We ran perturbation theory (r2SCAN) on Pb2Bi2O2S3 (C2/m) (temperature: 900, bands: hse06, carriers: electrons, doping: 19) and found that its electronic permittivity, as AMSET was given it is 10.0. We ran DFT (r2SCAN) on Ca4Rh2Ag (I4/mmm) and found that its bulk modulus is 51 GPa. When Pt on Si's site next to Se on Si's site in diamond cubic Si (Fd-3m) is calculated with hybrid DFT (HSE06) (remark: another spin is within 0.1 eV), the net spin moment (charge 0) is 2 μB. When Ti4Nb3Pd (Pmmm) is calculated with DFT (r2SCAN), the states at the Fermi level is 1.33 per eV per atom. We ran DFT (r2SCAN) on Ba3Tm2ReO9 (P-3m1) and found that its electrons per atom (filled shells, O 2p) is 5.0 and its band centre from the Fermi level (filled shells, O 2p) is -3.89 eV. We ran DFT (r2SCAN) on Mn4Al3Si5 (P4mm) and found that its energy above competing phases is 31 meV/atom, its cohesive energy is 4.19 eV/atom and its states at Fermi level is 0.15 per eV per atom. We ran DFT (r2SCAN) on Ag4BiF8 (R-3m) and found that its Curie temperature is 56 K, its mean field temperature is 217 K, its Curie Weiss temperature is 98 K and its magnon bandwidth is 1820 meV. When n-type carriers in walstromite (BaCa2Si3O9) is calculated with HSE06+SOC, the highest power factor over relaxation time (300 K) is 2.8 ×10¹⁰ W/(m K² s), the highest power factor over relaxation time (600 K) is 7.5 ×10¹⁰ W/(m K² s) and the highest power factor over relaxation time (900 K) is 14 ×10¹⁰ W/(m K² s).